Computed values

According to r²SCAN, the 57Fe Mössbauer effect in FeP3 (space group P-1) has a mean isomer shift against α-iron of 0.11 mm/s.